Na2CuScF7 in Pnma / DFT (r2SCAN) / high-frequency edge of the phonon DOS: 618 1/cm / highest longitudinal-optic mode frequency at the Brillouin zone centre: 618 1/cm / average phonon frequency ⟨ω⟩: 258 1/cm / ΘD from the first moment of the phonon DOS: 494 K / largest phonon band gap: 0 1/cm / energy of zero-point lattice vibrations: 47.9 meV atom⁻¹
YPdF5 in P-1 / DFT (r2SCAN) / high-frequency edge of the phonon DOS: 612 1/cm / highest longitudinal-optic mode frequency at the Brillouin zone centre: 612 1/cm / average phonon frequency ⟨ω⟩: 253 1/cm / ΘD from the first moment of the phonon DOS: 485 K / largest phonon band gap: 72 1/cm / energy of zero-point lattice vibrations: 47.0 meV atom⁻¹
CuFeF6 in R-3 / r2SCAN+U / high-frequency edge of the phonon DOS: 611 1/cm / highest longitudinal-optic mode frequency at the Brillouin zone centre: 593 1/cm / average phonon frequency ⟨ω⟩: 302 1/cm / ΘD from the first moment of the phonon DOS: 580 K / largest phonon band gap: 28 1/cm / energy of zero-point lattice vibrations: 56.2 meV atom⁻¹
MoRu3 in P-6m2 / DFT (r2SCAN) / high-frequency edge of the phonon DOS: 271 1/cm / average phonon frequency ⟨ω⟩: 176 1/cm / ΘD from the first moment of the phonon DOS: 337 K / largest phonon band gap: 0 1/cm / energy of zero-point lattice vibrations: 32.7 meV atom⁻¹ / gravimetric heat capacity at constant volume (298 K): 0.235 J/(g K)
Ag2In2Te3Se in C2 / r2SCAN+rVV10 / high-frequency edge of the phonon DOS: 209 1/cm / highest longitudinal-optic mode frequency at the Brillouin zone centre: 209 1/cm / average phonon frequency ⟨ω⟩: 107 1/cm / ΘD from the first moment of the phonon DOS: 205 K / largest phonon band gap: 10 1/cm / energy of zero-point lattice vibrations: 19.9 meV atom⁻¹
Sr3HfRuO7 in I4mm / DFT (r2SCAN) (remark: has imaginary modes; may be too low, without LO-TO splitting) / high-frequency edge of the phonon DOS: 930 1/cm
K2AgAs in Cmcm / r2SCAN+rVV10 / high-frequency edge of the phonon DOS: 241 1/cm / highest longitudinal-optic mode frequency at the Brillouin zone centre: 241 1/cm / average phonon frequency ⟨ω⟩: 109 1/cm / ΘD from the first moment of the phonon DOS: 210 K / largest phonon band gap: 0 1/cm / energy of zero-point lattice vibrations: 20.3 meV atom⁻¹
Ti3SnO8 in P2 / DFT (r2SCAN) / high-frequency edge of the phonon DOS: 827 1/cm / highest longitudinal-optic mode frequency at the Brillouin zone centre: 827 1/cm / average phonon frequency ⟨ω⟩: 393 1/cm / ΘD from the first moment of the phonon DOS: 754 K / largest phonon band gap: 0 1/cm / energy of zero-point lattice vibrations: 73.1 meV atom⁻¹
La3O3S in R-3 / DFT (r2SCAN) / high-frequency edge of the phonon DOS: 499 1/cm / highest longitudinal-optic mode frequency at the Brillouin zone centre: 494 1/cm / average phonon frequency ⟨ω⟩: 230 1/cm / ΘD from the first moment of the phonon DOS: 442 K / largest phonon band gap: 0 1/cm / energy of zero-point lattice vibrations: 42.8 meV atom⁻¹
BaZn2 in C2/c / DFT (r2SCAN) / high-frequency edge of the phonon DOS: 137 1/cm / average phonon frequency ⟨ω⟩: 89 1/cm / ΘD from the first moment of the phonon DOS: 171 K / largest phonon band gap: 0 1/cm / energy of zero-point lattice vibrations: 16.6 meV atom⁻¹ / gravimetric heat capacity at constant volume (298 K): 0.274 J/(g K)
Co3FeSe4 in Cm / DFT (r2SCAN) (remark: has imaginary modes; may be too low, without LO-TO splitting) / high-frequency edge of the phonon DOS: 279 1/cm
Sr3Cu2Fe2O5Se2 in I4/mmm / DFT (r2SCAN) / high-frequency edge of the phonon DOS: 764 1/cm / highest longitudinal-optic mode frequency at the Brillouin zone centre: 764 1/cm / average phonon frequency ⟨ω⟩: 228 1/cm / ΘD from the first moment of the phonon DOS: 438 K / largest phonon band gap: 103 1/cm / energy of zero-point lattice vibrations: 42.5 meV atom⁻¹
Bi2GeO5 in Cm / DFT (r2SCAN) / high-frequency edge of the phonon DOS: 785 1/cm / highest longitudinal-optic mode frequency at the Brillouin zone centre: 781 1/cm / average phonon frequency ⟨ω⟩: 322 1/cm / ΘD from the first moment of the phonon DOS: 618 K / largest phonon band gap: 54 1/cm / energy of zero-point lattice vibrations: 59.9 meV atom⁻¹
GeP3 in R-3m / r2SCAN+rVV10 / high-frequency edge of the phonon DOS: 435 1/cm / average phonon frequency ⟨ω⟩: 248 1/cm / ΘD from the first moment of the phonon DOS: 476 K / largest phonon band gap: 50 1/cm / energy of zero-point lattice vibrations: 46.1 meV atom⁻¹ / gravimetric heat capacity at constant volume (298 K): 0.526 J/(g K)
MgTeO4 in Cmmm / DFT (r2SCAN) / high-frequency edge of the phonon DOS: 876 1/cm / highest longitudinal-optic mode frequency at the Brillouin zone centre: 876 1/cm / average phonon frequency ⟨ω⟩: 417 1/cm / ΘD from the first moment of the phonon DOS: 800 K / largest phonon band gap: 13 1/cm / energy of zero-point lattice vibrations: 77.5 meV atom⁻¹
LaBiSe3 in P21/m / r2SCAN+rVV10 / high-frequency edge of the phonon DOS: 222 1/cm / highest longitudinal-optic mode frequency at the Brillouin zone centre: 222 1/cm / average phonon frequency ⟨ω⟩: 110 1/cm / ΘD from the first moment of the phonon DOS: 211 K / largest phonon band gap: 0 1/cm / energy of zero-point lattice vibrations: 20.5 meV atom⁻¹
AsPO4 in Pnma / r2SCAN+rVV10 / high-frequency edge of the phonon DOS: 1268 1/cm / highest longitudinal-optic mode frequency at the Brillouin zone centre: 1268 1/cm / average phonon frequency ⟨ω⟩: 486 1/cm / ΘD from the first moment of the phonon DOS: 933 K / largest phonon band gap: 168 1/cm / energy of zero-point lattice vibrations: 90.5 meV atom⁻¹
Zr6CoAs2 in P-62m / DFT (r2SCAN) / high-frequency edge of the phonon DOS: 245 1/cm / average phonon frequency ⟨ω⟩: 161 1/cm / ΘD from the first moment of the phonon DOS: 309 K / largest phonon band gap: 0 1/cm / energy of zero-point lattice vibrations: 30.0 meV atom⁻¹ / gravimetric heat capacity at constant volume (298 K): 0.281 J/(g K)
Ca3TeSe2 in P-3m1 / r2SCAN+rVV10 / high-frequency edge of the phonon DOS: 254 1/cm / highest longitudinal-optic mode frequency at the Brillouin zone centre: 254 1/cm / average phonon frequency ⟨ω⟩: 145 1/cm / ΘD from the first moment of the phonon DOS: 277 K / largest phonon band gap: 0 1/cm / energy of zero-point lattice vibrations: 26.9 meV atom⁻¹
K3V5O14 in P31m / DFT (r2SCAN) / high-frequency edge of the phonon DOS: 1058 1/cm / highest longitudinal-optic mode frequency at the Brillouin zone centre: 1056 1/cm / average phonon frequency ⟨ω⟩: 371 1/cm / ΘD from the first moment of the phonon DOS: 712 K / largest phonon band gap: 115 1/cm / energy of zero-point lattice vibrations: 69.0 meV atom⁻¹
K2LiAlP2 in Ibam / DFT (r2SCAN) / high-frequency edge of the phonon DOS: 436 1/cm / highest longitudinal-optic mode frequency at the Brillouin zone centre: 435 1/cm / average phonon frequency ⟨ω⟩: 219 1/cm / ΘD from the first moment of the phonon DOS: 420 K / largest phonon band gap: 0 1/cm / energy of zero-point lattice vibrations: 40.7 meV atom⁻¹
TlNbB2O6 in Pna21 / DFT (r2SCAN) / high-frequency edge of the phonon DOS: 1510 1/cm / highest longitudinal-optic mode frequency at the Brillouin zone centre: 1510 1/cm / average phonon frequency ⟨ω⟩: 503 1/cm / ΘD from the first moment of the phonon DOS: 965 K / largest phonon band gap: 121 1/cm / energy of zero-point lattice vibrations: 93.5 meV atom⁻¹
Cd2SeS in I-42d / r2SCAN+rVV10 / high-frequency edge of the phonon DOS: 290 1/cm / highest longitudinal-optic mode frequency at the Brillouin zone centre: 290 1/cm / average phonon frequency ⟨ω⟩: 149 1/cm / ΘD from the first moment of the phonon DOS: 287 K / largest phonon band gap: 59 1/cm / energy of zero-point lattice vibrations: 27.8 meV atom⁻¹
fluoro-tremolite Ca2Mg5Si8O22F2 / DFT (r2SCAN) / high-frequency edge of the phonon DOS: 1177 1/cm / highest longitudinal-optic mode frequency at the Brillouin zone centre: 1177 1/cm / average phonon frequency ⟨ω⟩: 490 1/cm / ΘD from the first moment of the phonon DOS: 940 K / largest phonon band gap: 89 1/cm / energy of zero-point lattice vibrations: 91.2 meV atom⁻¹
RbEuO2 in R-3m / DFT (r2SCAN) (remark: may be too low, without LO-TO splitting) / high-frequency edge of the phonon DOS: 442 1/cm
Y4N2Se2S in C2/m / DFT (r2SCAN) / high-frequency edge of the phonon DOS: 694 1/cm / highest longitudinal-optic mode frequency at the Brillouin zone centre: 694 1/cm / average phonon frequency ⟨ω⟩: 236 1/cm / ΘD from the first moment of the phonon DOS: 452 K / largest phonon band gap: 51 1/cm / energy of zero-point lattice vibrations: 43.8 meV atom⁻¹
NaNbS6 in Cc / DFT (r2SCAN) / high-frequency edge of the phonon DOS: 525 1/cm / highest longitudinal-optic mode frequency at the Brillouin zone centre: 524 1/cm / average phonon frequency ⟨ω⟩: 233 1/cm / ΘD from the first moment of the phonon DOS: 447 K / largest phonon band gap: 160 1/cm / energy of zero-point lattice vibrations: 43.4 meV atom⁻¹
Li4NpO5 in I4/m / DFT (r2SCAN) / high-frequency edge of the phonon DOS: 753 1/cm / average phonon frequency ⟨ω⟩: 341 1/cm / ΘD from the first moment of the phonon DOS: 654 K / largest phonon band gap: 8 1/cm / energy of zero-point lattice vibrations: 63.4 meV atom⁻¹ / gravimetric heat capacity at constant volume (298 K): 0.570 J/(g K)
BaRhAsO6 in P312 / DFT (r2SCAN) / high-frequency edge of the phonon DOS: 713 1/cm / highest longitudinal-optic mode frequency at the Brillouin zone centre: 702 1/cm / average phonon frequency ⟨ω⟩: 375 1/cm / ΘD from the first moment of the phonon DOS: 720 K / largest phonon band gap: 37 1/cm / energy of zero-point lattice vibrations: 69.8 meV atom⁻¹
TaMoO4 in I41md / r2SCAN+U / high-frequency edge of the phonon DOS: 836 1/cm / average phonon frequency ⟨ω⟩: 357 1/cm / ΘD from the first moment of the phonon DOS: 684 K / largest phonon band gap: 23 1/cm / energy of zero-point lattice vibrations: 66.3 meV atom⁻¹ / gravimetric heat capacity at constant volume (298 K): 0.336 J/(g K)
ZrSnO4 in C2/c / DFT (r2SCAN) / high-frequency edge of the phonon DOS: 745 1/cm / average phonon frequency ⟨ω⟩: 374 1/cm / ΘD from the first moment of the phonon DOS: 718 K / largest phonon band gap: 0 1/cm / energy of zero-point lattice vibrations: 69.6 meV atom⁻¹ / gravimetric heat capacity at constant volume (298 K): 0.410 J/(g K)
perovskite YGaO3 / DFT (r2SCAN) / high-frequency edge of the phonon DOS: 676 1/cm / average phonon frequency ⟨ω⟩: 345 1/cm / ΘD from the first moment of the phonon DOS: 663 K / largest phonon band gap: 38 1/cm / energy of zero-point lattice vibrations: 64.2 meV atom⁻¹ / gravimetric heat capacity at constant volume (298 K): 0.471 J/(g K)